DFT results

r2SCAN meta-GGA gives a TbMgSn(101) slab [I4/mmm] (a half-occupied layer of Mg termination above Tb) a surface energy per unit area of 1.3 J/m2.
r2SCAN meta-GGA predicts that a SrMg₄Ga(100) slab [Cmcm] (SrMg₄Ga termination above SrMg₄Ga) has a surface energy per unit area of 0.8 J/m2.
r²SCAN+rVV10 predicts that a LaCuSe₂(111̄) slab [P2₁/c] has a surface energy per unit area of 0.6 J/m2.
r2SCAN meta-GGA predicts that a Mn₃Pd₅(110) slab [Cmmm] has a surface energy per unit area of 1.8 J/m2.
vdW-DF2 gives an Ag₃Cu₇(101) slab [P4/mmm] (slab thickness = 8.4 Å) (remark: doubtful: it includes the strain energy of another functional's geometry) a surface energy per unit area of 0.8 J/m2.
r2SCAN meta-GGA gives a Zr₄Cu₃(100) slab [I4/mmm] a surface energy per unit area of 1.9 J/m2.
r²SCAN+rVV10 gives a Rb₂ZnI₄(001) slab [P2₁/m] (Rb termination above I) a surface energy per unit area of 0.2 J/m2.
PET-OMat-S (machine-learned potential) predicts that a Zr₃Zn₄In₂(010) slab [C2/m] (slab thickness = 8.8 Å) has a surface energy per unit area of 1.2 J/m2.